| formula | symmetry | functional | remark | result |
|---|---|---|---|---|
| NH4Sb(PO4)F·H2O | P-1 | r2SCAN+rVV10 | - | N 2p orbital occupancy per atom 4.2; normalized first moment of the occupied N 2p projected density of states about the VBM -7.68 eV; H 1s orbital occupancy per atom 0.4; normalized first moment of the occupied H 1s projected density of states about the VBM -7.80 eV; Sb 5s orbital occupancy per atom 1.6; normalized first moment of the occupied Sb 5s projected density of states about the VBM -5.93 eV |
| trigonal Nb3WCr8 | P3m1, #156 | r²SCAN | metallic, and in good metals electrons carry most of the heat | ratio of bulk to shear moduli (K/G) 2.95; longitudinal elastic wave velocity (v_l) 5.72 km/s; shear wave velocity 2.76 km/s; mean sound velocity v_m 3.11 km/s; T_Debye 387 K; κ_L,min 1.1 W/m·K |